compound, space group, method, result
LaSb2, Cmce, r²SCAN+rVV10, La-site V_zz 4.36 ×10²¹ V/m²; quadrupole asymmetry parameter for lanthanum 0.56; La NQCC (absolute value) 21.7 MHz; maximum lanthanum nuclear quadrupole resonance (NQR) frequency 4.50 MHz
Hf2CuAl3, P63/mmc, DFT-r2SCAN, Hf-site V_zz -3.24 ×10²¹ V/m²; quadrupole asymmetry parameter for hafnium 0.00; Hf NQCC (absolute value) 264 MHz; maximum hafnium nuclear quadrupole resonance (NQR) frequency 56.7 MHz; Cu-site V_zz 2.92 ×10²¹ V/m²; quadrupole asymmetry parameter for copper 0.00
C15H18O4S, P-1, r²SCAN+rVV10, S-site V_zz -20.1 ×10²¹ V/m²; quadrupole asymmetry parameter for sulfur 0.19; S NQCC (absolute value) 33.7 MHz; maximum sulfur nuclear quadrupole resonance (NQR) frequency 17.0 MHz
IrZrCa, P4/nmm, DFT-r2SCAN, Ca-site V_zz -1.00 ×10²¹ V/m²; quadrupole asymmetry parameter for calcium 0.00; Ca NQCC (absolute value) 0.982 MHz; maximum calcium nuclear quadrupole resonance (NQR) frequency 0.210 MHz; Zr-site V_zz 5.84 ×10²¹ V/m²; quadrupole asymmetry parameter for zirconium 0.00
Ga3SrBa, Cmcm, DFT-r2SCAN, Ba-site V_zz -3.42 ×10²¹ V/m²; quadrupole asymmetry parameter for barium 0.71; Ba NQCC (absolute value) 19.5 MHz; maximum barium nuclear quadrupole resonance (NQR) frequency 10.5 MHz; Sr-site V_zz -0.83 ×10²¹ V/m²; quadrupole asymmetry parameter for strontium 0.70
Na2TiTe3O12, C2/m, DFT-r2SCAN, Na-site V_zz 2.04 ×10²¹ V/m²; quadrupole asymmetry parameter for sodium 0.19; Na NQCC (absolute value) 5.13 MHz; maximum sodium nuclear quadrupole resonance (NQR) frequency 2.58 MHz; Ti-site V_zz 2.00 ×10²¹ V/m²; quadrupole asymmetry parameter for titanium 0.80
Ni2YSrP2, P-3m1, DFT-r2SCAN, Ni-site V_zz 4.11 ×10²¹ V/m²; quadrupole asymmetry parameter for nickel 0.00; Ni NQCC (absolute value) 16.1 MHz; maximum nickel nuclear quadrupole resonance (NQR) frequency 8.06 MHz; P-site V_zz -0.57 ×10²¹ V/m²; quadrupole asymmetry parameter for phosphorus 0.00
Y2CuSe4, P21/m, DFT-r2SCAN, Cu-site V_zz 3.41 ×10²¹ V/m²; quadrupole asymmetry parameter for copper 0.63; Cu NQCC (absolute value) 18.1 MHz; maximum copper nuclear quadrupole resonance (NQR) frequency 9.65 MHz
hexagonal OsB2, -, DFT-r2SCAN, B-site V_zz -0.42 ×10²¹ V/m²; quadrupole asymmetry parameter for boron 0.00; B NQCC (absolute value) 0.414 MHz; maximum boron nuclear quadrupole resonance (NQR) frequency 0.207 MHz
In3Ni12Cr, P4/mmm, DFT-r2SCAN, Cr-site V_zz 0.22 ×10²¹ V/m²; quadrupole asymmetry parameter for chromium 0.00; Cr NQCC (absolute value) 0.783 MHz; maximum chromium nuclear quadrupole resonance (NQR) frequency 0.391 MHz
Ga4LaSr, P6/mmm, DFT-r2SCAN, Sr-site V_zz -0.76 ×10²¹ V/m²; quadrupole asymmetry parameter for strontium 0.00; Sr NQCC (absolute value) 5.57 MHz; maximum strontium nuclear quadrupole resonance (NQR) frequency 0.929 MHz; La-site V_zz 5.57 ×10²¹ V/m²; quadrupole asymmetry parameter for lanthanum 0.00
La2Cu3Si5, Ibam, DFT-r2SCAN, La-site V_zz 4.14 ×10²¹ V/m²; quadrupole asymmetry parameter for lanthanum 0.40; La NQCC (absolute value) 20.6 MHz; maximum lanthanum nuclear quadrupole resonance (NQR) frequency 4.34 MHz
VIr3, Pmmn, DFT-r2SCAN, V-site V_zz 1.46 ×10²¹ V/m²; quadrupole asymmetry parameter for vanadium 0.29; V NQCC (absolute value) 1.84 MHz; maximum vanadium nuclear quadrupole resonance (NQR) frequency 0.391 MHz
La3YIn12, P4/mmm, DFT-r2SCAN, Y-site V_zz -1.94 ×10²¹ V/m²; quadrupole asymmetry parameter for yttrium 0.00
Pb2MgBr6, C2/m, r²SCAN+rVV10, Pb-site V_zz 6.62 ×10²¹ V/m²; quadrupole asymmetry parameter for lead 0.93; Mg-site V_zz 0.37 ×10²¹ V/m²; quadrupole asymmetry parameter for magnesium 0.09; Mg NQCC (absolute value) 1.80 MHz; maximum magnesium nuclear quadrupole resonance (NQR) frequency 0.540 MHz
Hf2V3Al, R-3m, DFT-r2SCAN, Hf-site V_zz -12.2 ×10²¹ V/m²; quadrupole asymmetry parameter for hafnium 0.49; Hf NQCC (absolute value) 992 MHz; maximum hafnium nuclear quadrupole resonance (NQR) frequency 207 MHz; V-site V_zz 0.87 ×10²¹ V/m²; quadrupole asymmetry parameter for vanadium 0.11